| Crystal | Symmetry | Functional | Result |
|---|---|---|---|
| ordered W0.5Mo0.5S2 | P-6m2 | PET-OMat-S+D3(BJ) (machine-learned potential) | unit cell volume 105.3 Å³; number of atoms in the cell 6 |
| In3BN3P | P3m1 | LDA | unit cell volume 113.9 Å³; number of formula units Z 1; volume per atom 14.24 Å³ |
| Sb3S4 | P21/m | r2SCAN+rVV10 | unit cell volume (14 atoms) 364.0 Å³ |
| AlInMg6 | Amm2 | PET-OMAD-S (machine-learned potential) | unit cell volume 342.5 Å³; number of formula units Z 2 |
| Pb2ZrHfO6 | Fm-3m | GGA-PBEsol | unit cell volume (40 atoms) 563.1 Å³ |
| GaPt2Ti2Sb | I-42d | PET-OMat-S (machine-learned potential) | unit cell volume 458.5 Å³; number of formula units Z 4 |
| Th3YN4 | Pm-3m | LDA | unit cell volume (Z = 1) 128.9 Å³ |
| NiCoFe | I4mm | EAM (force field) | unit cell volume 67.22 Å³; number of formula units Z 2 |
| Zn2CaP | Cm | GGA-PBEsol | unit cell volume (Z = 2) 157.7 Å³ |
| BiSnSbTe4 | P2/m | rVV10 | unit cell volume (14 atoms) 487.6 Å³; volume per atom 34.83 Å³ |
| NbEuCeSrO6 | P-1 | r2SCAN+U | unit cell volume 294.8 Å³; number of formula units Z 2 |
| CuZr2H2 | I4/mmm | rev-vdW-DF2 | unit cell volume (Z = 2) 124.2 Å³ |
| PbCdP14 | Pnma | r²SCAN | unit cell volume (Z = 4) 1452 Å³; volume per atom 22.69 Å³ |
| NiVBaP2 | I-4m2 | LDA | unit cell volume (Z = 2) 182.6 Å³; volume per atom 18.26 Å³ |
| In7ScLa24O48 | Cm | r2SCANh | unit cell volume 2618 Å³; number of atoms in the cell 160 |
| MgCd3HgSeTe4 | Cm | HSE06 | unit cell volume 674.6 Å³; number of formula units Z 2 |